{"formula": "KZnP", "sg": "P6_3/mmc", "xc": "rVV10", "conventional cell volume [Å³]": 147.5, "number of atoms in the cell": 6}
{"formula": "Ga5Al2As4Sb3", "sg": "R3m", "xc": "SOGGA11", "volume of the conventional unit cell (hexagonal axes, Z = 3) [Å³]": 1068, "volume per atom [Å³]": 25.44}
{"formula": "MgSb2O4", "sg": "P2_1/c", "xc": "r2SCAN meta-GGA", "volume of the conventional unit cell (14 atoms) [Å³]": 232.1}
{"formula": "InAlPSb", "sg": "P3m1", "xc": "PET-OMat-S (machine-learned potential)", "unit cell volume [Å³]": 111.8, "number of atoms in the cell": 4}